Calculated properties

Compound & Symmetry & Case & Method & Remark & Result \\
\hline
ferroelectric LiNbO3 & R3c & Co on Li's site & hybrid DFT (HSE06) & further charges may be stable & (+4/+3) thermodynamic transition level above the valence band edge 0.58 eV; (+4/+3) thermodynamic transition level below the conduction band edge 4.54 eV; (+3/+2) thermodynamic transition level above the valence band edge 1.01 eV; (+3/+2) thermodynamic transition level below the conduction band edge 4.11 eV; (+2/+1) thermodynamic transition level above the valence band edge 2.02 eV; (+2/+1) thermodynamic transition level below the conduction band edge 3.10 eV \\
Na14Cd2O9 & P-3 & C on O's site, site 6g at 0.04 0.69 0.66 & hybrid DFT (HSE06) & further charges may be stable & (+4/+2) thermodynamic transition level above the valence band edge 1.48 eV; (+4/+2) thermodynamic transition level below the conduction band edge 1.40 eV; (+2/+1) thermodynamic transition level above the valence band edge 2.18 eV; (+2/+1) thermodynamic transition level below the conduction band edge 0.70 eV; (+1/0) thermodynamic transition level above the valence band edge 2.83 eV; (+1/0) thermodynamic transition level below the conduction band edge 0.06 eV \\